DFT results

With DFT-r2SCAN, we obtain for Sc2B3N5 (Imm2, no. 44) an atomic volume of 12.1 Å^3/atom.
Calculations on ScTaAl2 (P4/mmm, no. 123) with DFT-r2SCAN yield a shear modulus of 77 GPa and a modulus of elasticity of 190 GPa.